crystal  symmetry  functional  result
ordered CuZnS0.5Se1.5  No. 65  PBEsol+DMFT  Sommerfeld constant 3.112 mJ/(mol K²)
FeRh4Zn2Sn  No. 123  r2SCAN meta-GGA  E above hull 8 meV atom⁻¹; atomization energy per atom 4.54 eV per atom; DOS at the Fermi level 0.19 per eV per atom; Sommerfeld parameter γ from the bare DOS at EF 3.60 mJ/(mol K²); density 10.57 g cm⁻³; E_form (SOC) -0.462 eV per atom